Simulation summary

LDA+SOC predicts that Sc4Cu3Au (Im-3m) has a D(E) averaged from about 0.4 eV below to about 0.4 eV above EF of 0.833 states/eV per atom.